DFT results

compound  symmetry  method  volume of the unit cell [Å³]  number of atoms in the cell
Ir3K2O12Pa  C2  r2SCAN  562.3  36
FeSO4  Pnma  PBE  295.4  24